Simulation summary

When Sb3As [Pmm2] is calculated with r²SCAN+rVV10, the Sb-5s N(EF) per eV per Sb atom is 0.014, the Sb-5p N(EF) per eV per Sb atom is 0.068, the As-4s N(EF) per eV per As atom is 0.016 and the As-4p N(EF) per eV per As atom is 0.070. When ScTaC₂ [R-3m, rhombohedral] is calculated with DFT-HSE06, the electronic density of states near the Fermi level (within about 0.2 eV) is 0.098 states/eV per atom.